Calculated properties

HSE run on rock-salt praseodymium phosphide, conduction-band electrons finished: Seebeck coefficient at 600 K and a carrier concentration of 1e+18 cm⁻³ = -6 μV/K, Seebeck coefficient at 600 K and a carrier concentration of 1e+19 cm⁻³ = -7 μV/K, Seebeck coefficient at 600 K and a carrier concentration of 1e+20 cm⁻³ = -13 μV/K, Seebeck coefficient at 600 K and a carrier concentration of 1e+21 cm⁻³ = -33 μV/K
r²SCAN run on LiCuZrSeS₂ (#63) finished: formation energy = -1.3 eV atom⁻¹
r2SCAN with the coupling to phonons run on Ti₆N₅ (#12) finished: γ (r2SCAN) = 18.76 mJ/(mol K²)
r²SCAN run on Y₂CuGa₃ (#156) finished: electric field gradient V_zz at Cu = 4.58 ×10²¹ V/m², EFG asymmetry parameter η at the Cu site = 0.00, absolute value of eQV_zz/h at the copper nucleus = 24.3 MHz, frequency of the uppermost Cu NQR line = 12.2 MHz
DFT-LDA run on ordered Mg₀.₇₅Cd₀.₂₅O (#65) (remark: doubtful: it includes the strain energy of another functional's geometry) finished: formation energy = -2.6 eV atom⁻¹
optB86b-vdW run on Zr₂Rh (#139) (remark: doubtful: it includes the strain energy of another functional's geometry) finished: formation energy = -0.6 eV atom⁻¹
r2SCAN+rVV10 run on BeSnSb₂ (#122) (remark: without LO-TO splitting) finished: ω_max(Γ) = 491 cm⁻¹
r2SCAN+rVV10 run on CsLuS2 (R-3m), at 600 K finished: κ_L = 1.9 W/m-K, isotopically pure lattice thermal conductivity = 1.9 W/m-K, phonon thermal conductivity for a grain size of 100 nm = 1.5 W/m-K, phonon thermal diffusivity = 1.3 mm²/s, constant-volume volumetric heat capacity ρc_v = 1.50 MJ/(m³ K), C_v-weighted anharmonic phonon linewidth as % of frequency = 3.9